Compound & Space group & Functional & Stiffness matrix element C33 [GPa] & Stiffness matrix element C44 [GPa] & ν (Hill average) & Longitudinal sound velocity vl (polycrystalline) [km/s] & Polycrystalline shear wave velocity [km/s] & Elastic Debye temperature θD [K] \\
\hline
TiTa4Mn5 & P4/mmm, No. 123 & HSE06 & 492.4 & 107.8 & 0.260 & 5.823 & 3.314 & 456.4 \\